{"formula": "ErMn2Si2", "sg": "I4/mmm", "xc": "r2SCAN", "volume of the conventional unit cell [Å³]": 155.3, "number of atoms in the cell": 10}
{"formula": "cubic CeO2", "xc": "PBEsol", "cell volume (Z = 4) [Å³]": 157.9}
{"formula": "rhombohedral RbO3Br", "sg": "#160", "xc": "WC", "cell volume (hexagonal axes, Z = 3) [Å³]": 253.6}
{"formula": "trigonal CsHgCl3", "sg": "#152", "xc": "r²SCAN+rVV10", "unit cell volume (Z = 3) [Å³]": 462.3}
{"formula": "orthorhombic SnPbHf2O6", "sg": "#38", "xc": "LDA", "conventional cell volume (Z = 2) [Å³]": 274.0}
{"formula": "orthorhombic TaO2I", "sg": "#63", "xc": "rev-vdW-DF2", "cell volume [Å³]": 308.0, "number of atoms in the cell": 16, "volume per atom [Å³]": 19.25}
{"formula": "BaMg2Bi2", "sg": "P-3m1", "xc": "PET-OMAD-S+D3(BJ) (machine-learned potential)", "unit cell volume (Z = 1) [Å³]": 158.6}
{"formula": "hexagonal NdPtIn", "sg": "#189", "xc": "r2SCAN", "unit-cell volume [Å³]": 207.4, "number of formula units Z": 3}
{"formula": "orthorhombic FeCoMn", "sg": "#62", "xc": "PET-OMat-S (machine-learned potential)", "volume of the conventional unit cell (12 atoms) [Å³]": 124.0}
{"formula": "NiSi2", "sg": "Fm-3m", "xc": "PBE", "unit cell volume (Z = 4) [Å³]": 161.8, "volume per atom [Å³]": 13.48}
{"formula": "LuPd3", "sg": "Pm-3m", "xc": "MACE-MPA-0 (machine-learned potential)", "unit-cell volume (Z = 1) [Å³]": 69.42}
{"formula": "cubic ZrSiO4", "sg": "#216", "xc": "MS2", "cell volume [Å³]": 562.0, "number of formula units Z": 4}
{"formula": "monoclinic Sc3Te2Se2", "sg": "#12", "xc": "PBEsol", "volume of the unit cell [Å³]": 338.4, "number of formula units Z": 2, "volume per atom [Å³]": 24.17}
{"formula": "Cr3Ir", "sg": "Pm-3n", "xc": "rMS-RPBEl", "unit-cell volume (8 atoms) [Å³]": 97.07}
{"formula": "orthorhombic YbI2", "sg": "#62", "xc": "r2SCAN", "cell volume [Å³]": 462.1, "number of formula units Z": 4}
{"formula": "AuInO2", "sg": "R-3m", "xc": "PBEsol", "unit cell volume (hexagonal axes) [Å³]": 176.0, "number of atoms in the cell": 12}
{"formula": "hexagonal Ti3Sn", "xc": "PBEsol", "unit-cell volume (Z = 2) [Å³]": 139.0}
{"formula": "Ge", "xc": "LDA", "unit cell volume [Å³]": 174.7, "number of atoms in the cell": 8}
{"formula": "rock-salt SnSe", "sg": "Fm-3m", "xc": "vdW-DF2", "volume of the conventional unit cell [Å³]": 256.5, "number of atoms in the cell": 8}
{"formula": "KGaTe2", "sg": "I-42d", "xc": "LDA", "volume of the conventional unit cell (Z = 4) [Å³]": 538.1}
{"formula": "cubic Ti", "sg": "#225", "xc": "LDA", "volume of the unit cell (4 atoms) [Å³]": 64.52, "volume per atom [Å³]": 16.13}
{"formula": "tetragonal MgIn2SiN4", "sg": "#134", "xc": "r2SCAN", "unit cell volume (16 atoms) [Å³]": 210.9, "volume per atom [Å³]": 13.18}
{"formula": "C2HO2NS2", "sg": "P21/c", "xc": "r²SCAN+D4", "cell volume (Z = 4) [Å³]": 450.2}
{"formula": "Pb2Cu3B4O11", "sg": "P2/c", "xc": "r2SCAN", "unit-cell volume [Å³]": 471.2, "number of atoms in the cell": 40, "volume per atom [Å³]": 11.78}
{"formula": "hexagonal BAs", "sg": "#194", "xc": "rev-vdW-DF2", "unit cell volume [Å³]": 72.81, "number of atoms in the cell": 4, "volume per atom [Å³]": 18.20}
{"formula": "monoclinic SnIr2Se2S", "sg": "#6", "xc": "r²SCAN+rVV10", "unit-cell volume (6 atoms) [Å³]": 114.1}
{"formula": "orthorhombic GaSeBr", "sg": "#31", "xc": "HSE06+D3", "conventional cell volume (6 atoms) [Å³]": 160.1}
{"formula": "ilmenite-type MnSnO3", "xc": "PET-OMat-S (machine-learned potential)", "cell volume V (hexagonal axes) [Å³]": 377.9, "number of atoms in the cell": 30}
{"formula": "Sr4CdInAg8Ga6", "sg": "I-42m", "xc": "PET-OMat-S (machine-learned potential)", "volume of the unit cell [Å³]": 933.4, "number of atoms in the cell": 40, "volume per atom [Å³]": 23.33}
{"formula": "defect chalcopyrite CdGa2Se4", "sg": "#82", "xc": "PET-OMat-S (machine-learned potential)", "unit cell volume (Z = 2) [Å³]": 379.7}
{"formula": "tetragonal Mn3FeNi2", "sg": "#123", "xc": "MEAM (force field)", "unit cell volume [Å³]": 70.82, "number of atoms in the cell": 6}
{"formula": "LiGeSiN3", "sg": "Cc", "xc": "r²SCAN+rVV10", "conventional cell volume [Å³]": 246.7, "number of atoms in the cell": 24, "volume per atom [Å³]": 10.28}